Simulation summary

When RbZnSb in P4/nmm, #129 is calculated with r2SCAN+rVV10, the unit cell volume is 181.7 Å³ and the number of formula units Z is 2.

When LaHfB4 in P6/mmm, #191 is calculated with r2SCAN meta-GGA, the cell volume V is 70.38 Å³, the number of formula units Z is 1 and the volume per atom is 11.73 Å³.

We ran r2SCAN meta-GGA on CaZr2F10 in C2/c and found that its unit cell volume is 746.7 Å³, its number of formula units Z is 4 and its volume per atom is 14.36 Å³.

When InGaPAs in R3m is calculated with MS-B86bl, the volume of the conventional unit cell (hexagonal axes) is 595.0 Å³, the number of formula units Z is 6 and the volume per atom is 24.79 Å³.

We ran r2SCAN meta-GGA on MoO3 in P6322, #182 and found that its unit cell volume is 94.17 Å³ and its number of formula units Z is 2.

When Ba3Yb2Co2N4 in Pccn is calculated with r2SCAN meta-GGA, the conventional cell volume is 920.0 Å³ and the number of atoms in the cell is 44.

When ScCuS2 in P3m1, #156 is calculated with DFT (PBEsol), the unit cell volume (4 atoms) is 70.02 Å³.

When TlGaTe2 in I4/mcm, #140 is calculated with WC, the cell volume (16 atoms) is 480.6 Å³ and the volume per atom is 30.04 Å³.

When KSn2Ge3 in Amm2, #38 is calculated with r2SCAN meta-GGA, the unit cell volume is 2736 Å³ and the number of formula units Z is 16.

We ran DFT (PBEsol) on InGaAl2S6 in Cm, #8 and found that its unit-cell volume (20 atoms) is 397.2 Å³.

When Ru2RhAl3 in P-3m1 is calculated with DFT (PBEsol), the unit cell volume (Z = 1) is 78.79 Å³.

We ran PET-OMat-S (machine-learned potential) on ScRhCoSi2 in I-4m2, #119 and found that its cell volume (10 atoms) is 147.3 Å³.